First-principles data

* Rb₂TiCl₄F₂ (space group C2/m, No. 12): r2SCAN+rVV10 energy above the ground-state hull 19 meV per atom, atomisation energy per atom 4.15 eV per atom, mass per unit volume 3.00 g/cc
* Ho2Mo2C3 (space group C2/m): r2SCAN+SOC (remark: The undoped crystal's own electrons and holes change the coefficient by 10 μV/K or more up to 10²¹ per cm³ at 300 K, up to 10²¹ at 600 K and up to 10²¹ at 900 K, and the second set's often at heavier doping and lower temperature too. Those values, of which some even have their sign reversed, hang on the overlap, and on giving electrons and holes the same relaxation time. r2SCAN can close a real gap) Seebeck coefficient S of the undoped material at 300 K along the principal axis of lowest conductivity -25 μV/K, Seebeck coefficient S of the undoped material at 600 K along the principal axis of lowest conductivity -36 μV/K, Seebeck coefficient S of the undoped material at 900 K along the principal axis of lowest conductivity -39 μV/K
* calcium tantalum oxynitride (CaTaO₂N) (space group P2₁/c, No. 14): hybrid DFT (HSE06) calculated smallest valence-to-conduction band separation at the same k-point 2.41 eV, calculated band gap with SOC 2.32 eV, calculated lowest direct energy gap with spin–orbit effects 2.32 eV; vs observed: CaTaO2N (perovskite, Pnma): band gap = 2.4 eV, optical gap = 2.4 eV (powder, 298 K, diffuse reflectance onset)
* YbVO₃ (space group P1̄, No. 2): r2SCAN+U Im ε_inter at ħω = 0.5 eV 7.3, Im ε_inter at ħω = 0.75 eV 6.7, Im ε_inter at ħω = 1 eV 4.5, Im ε_inter at ħω = 1.25 eV 4.1, Im ε_inter at ħω = 1.5 eV 3.4, Im ε_inter at ħω = 2 eV 1.2
* CuScZrSe4 (space group Imma), holes: HSE06+SOC (PF/τ)_max (300 K, abs(S) ≥ 100 μV/K) 4.7 ×10¹⁰ W/(m K² s), (PF/τ)_max (600 K, abs(S) ≥ 100 μV/K) 15 ×10¹⁰ W/(m K² s), (PF/τ)_max (900 K, abs(S) ≥ 100 μV/K) 31 ×10¹⁰ W/(m K² s)
* BaAgSb (space group P6̄m2, No. 187): r2SCAN+rVV10 shortest Ag–Sb bond length 2.77 Å, shortest Ba–Ag bond length 3.64 Å
* M'-type ytterbium orthotantalate, at T = 600 K: DFT (r2SCAN) cubic anharmonic force as a percentage of the harmonic force at classical thermal displacements 20, percent of heat-carrying phonon scattering due to four-phonon processes 10, percentage of κ_lat carried by phonon coherences 15
* ZrSb (space group Fm3̄m, No. 225): r2SCAN+rVV10 V/N 24.7 Å³ per atom
* AgCuIn₂Se₄ (space group I4̄, No. 82), conduction-band electrons: r2SCAN+SOC (remark: The undoped crystal's own electrons and holes change the coefficient by 10 μV/K or more up to 10¹⁸ per cm³ at 600 K and up to 10¹⁹ at 900 K, and the second set's often at heavier doping and lower temperature too. Those values hang on the gap, and on giving electrons and holes the same relaxation time. r2SCAN usually makes a gap too narrow. HSE06 gives these bands a gap of 0.77 eV) 300 K Seebeck coefficient when doped to 1e+18 carriers per cubic centimeter -113 μV/K, 300 K Seebeck coefficient when doped to 1e+19 carriers per cubic centimeter -47 μV/K
* SrCa5Se6 (space group C2/m): DFT-PBEsol calculated band gap 1.91 eV
* BaZn(BO₃)F (space group P6̄, No. 174), holmium incorporated on the barium sublattice, growth conditions most conducive to defect formation: r2SCAN with HSE06 band edges formation energy with the Fermi level at midgap 0.98 eV
* InGa₂N₃ (space group Cmc2₁, No. 36), at T = 300 K: DFT (r2SCAN) phonon frequency below which 50% of the heat is carried 72 cm⁻¹, phonon frequency below which 90% of the heat is carried 195 cm⁻¹